Simulation summary

Crystal	Symmetry	Theory	Result
MoAu5	P-62m, No. 189	HISS	cell volume 103.2 Å³; number of formula units Z 1; volume per atom 17.19 Å³
C13H16N2O6S	P1	r2SCAN+rVV10	unit-cell volume 684.8 Å³; number of formula units Z 2; volume per atom 9.010 Å³
alpha-quartz-type BAsO4	-	DFT (r2SCAN)	volume of the conventional unit cell 186.3 Å³; number of formula units Z 3
CaCu5	P6/mmm	DFT (r2SCAN)	unit cell volume (Z = 1) 88.46 Å³; volume per atom 14.74 Å³
LaYCu2O6	R32, No. 155	r2SCAN+D3(BJ)	cell volume (hexagonal axes, Z = 3) 328.9 Å³
Lu4Te3SO3	C2, No. 5	DFT (PBEsol)	conventional cell volume 455.5 Å³; number of formula units Z 2
KNbO3	Amm2	PET-OMat-S (machine-learned potential)	unit cell volume (Z = 2) 137.3 Å³; volume per atom 13.73 Å³
Sc3Sb2Se	Immm, No. 71	r2SCAN+SOC	unit-cell volume 285.1 Å³; number of formula units Z 2
rock-salt GdP	-	r2SCAN+D3(BJ)	cell volume V 186.0 Å³; number of atoms in the cell 8
RbAu2As	Cmcm	DFT (PBEsol)	volume of the conventional unit cell 485.4 Å³; number of formula units Z 4
ordered Ba0.2Sr0.8Mg	P4/mmm, No. 123	DFT (r2SCAN)	cell volume V (10 atoms) 379.0 Å³; volume per atom 37.90 Å³
RePt5	Cmmm, No. 65	SOGGA	unit-cell volume (Z = 2) 176.6 Å³